According to G₀W₀@r2SCAN, K2CdO2 (space group Pbcn) has a least direct gap by G0W0 from r2SCAN of 3.31 eV and an excess of the least direct gap over the band gap by G0W0 from r2SCAN of 0.04 eV.